Simulation summary

## GeSi2N4 [P21/m, monoclinic]
PET-OMAD-S (machine-learned potential) results
unit-cell volume (Z = 2): 155.2 Å³

## ordered Cd0.75Zn0.25S [P-43m, cubic]
Stillinger-Weber (force field) results
unit cell volume: 188.3 Å³
number of atoms in the cell: 8

## Sr2Fe2OS2Cl2 [I4/mmm]
DFT (PBEsol) results
unit cell volume (18 atoms): 332.9 Å³
volume per atom: 18.50 Å³

## ilmenite LiNbO3
WC results
cell volume V (hexagonal axes): 333.8 Å³
number of formula units Z: 6

## NaPtAs [P213]
DFT (r2SCAN) results
cell volume V: 268.6 Å³
number of formula units Z: 4

## KNaH2 [R-3m, rhombohedral]
rev-vdW-DF2 results
cell volume V (hexagonal axes): 214.8 Å³
number of formula units Z: 3

## Ru2Co2Ni [I4mm, tetragonal]
DFT (PBEsol) results
cell volume V (Z = 2): 115.1 Å³

## Zr3TiZn4 [P4/mmm, tetragonal]
DFT (r2SCAN) results
unit cell volume: 140.6 Å³
number of formula units Z: 1
volume per atom: 17.57 Å³

## Mo2GeSe6 [C2/m, monoclinic]
rev-vdW-DF2 results
conventional cell volume: 394.8 Å³
number of formula units Z: 2

## Al2Se5 [I4/m]
DFT (PBEsol) results
volume of the unit cell: 331.0 Å³
number of formula units Z: 2

## alpha-Si3N4
MACE-MPA-0 (machine-learned potential) results
unit cell volume (28 atoms): 298.0 Å³

## Ir4Ag2B3 [Amm2, orthorhombic]
DFT (r2SCAN) results
volume of the conventional unit cell: 225.2 Å³
number of formula units Z: 2

## In6As3Sb2P [P31m, trigonal]
DFT (PBEsol) results
unit cell volume (12 atoms): 356.2 Å³

## SbAs [R3m, rhombohedral]
r²SCAN+D4 results
unit cell volume (hexagonal axes): 155.6 Å³
number of atoms in the cell: 6

## LiAg3Sn2Te4 [P4mm]
HSEsol results
unit cell volume: 253.7 Å³
number of atoms in the cell: 10

## HfZr2TiO8 [P-4m2, tetragonal]
MACE-MPA-0 (machine-learned potential) results
volume of the unit cell: 135.6 Å³
number of atoms in the cell: 12

## CaTaIr2Al [I-4m2, tetragonal]
DFT (r2SCAN) results
volume of the conventional unit cell (Z = 2): 192.5 Å³

## Sr2TiRuO6 [I4/m, tetragonal]
SevenNet-0 (machine-learned potential) results
unit cell volume: 247.3 Å³
number of formula units Z: 2
volume per atom: 12.36 Å³

## CuInSn [Fmm2, orthorhombic]
DFT (r2SCAN) results
conventional cell volume: 1026 Å³
number of atoms in the cell: 48

## FeNi9Cu2 [P4/mmm, tetragonal]
DFT (r2SCAN) results
conventional cell volume: 129.2 Å³
number of formula units Z: 1
volume per atom: 10.77 Å³

## RhSn [R-3m, rhombohedral]
PET-MAD-S 1.6 (machine-learned potential) results
cell volume V (hexagonal axes): 107.3 Å³
number of atoms in the cell: 6

## TiTa2Fe3 [P4/mmm, tetragonal]
mBEEF results
remark: doubtful
unit cell volume: 82.07 Å³
number of formula units Z: 1
volume per atom: 13.68 Å³

## β-pyrochlore CsOs2O6
LAK results
unit cell volume: 1074 Å³
number of formula units Z: 8

## In2TeSe [R3m, rhombohedral]
r²SCAN+rVV10 results
volume of the conventional unit cell (hexagonal axes): 391.0 Å³
number of formula units Z: 3

## ZrNi5 [Cmmm]
DFT (r2SCAN) results
unit-cell volume: 144.8 Å³
number of formula units Z: 2
volume per atom: 12.07 Å³

## Ca2RuGe2 [C2/m, monoclinic]
r²SCANh results
unit cell volume: 431.6 Å³
number of formula units Z: 4

## CuC12As4N12F31 [P1, triclinic]
HSE06+D3 results
volume of the unit cell: 813.0 Å³
number of formula units Z: 1

## PtCdIn2 [Cmcm, orthorhombic]
DFT (r2SCAN) results
cell volume V: 377.3 Å³
number of atoms in the cell: 16

## Sr2ZrSnO6 [P21/c, monoclinic]
DFT (r2SCAN) results
unit-cell volume (20 atoms): 271.6 Å³
volume per atom: 13.58 Å³

## MoB2C [R-3m, rhombohedral]
DFT (r2SCAN) results
cell volume V (hexagonal axes): 326.5 Å³
number of formula units Z: 9
volume per atom: 9.070 Å³

## RuPt [P4/nmm, tetragonal]
SOGGA results
cell volume: 56.02 Å³
number of formula units Z: 2

## In3GaAs3P [P4/mmm, tetragonal]
DFT (PBEsol) results
unit-cell volume: 168.9 Å³
number of atoms in the cell: 8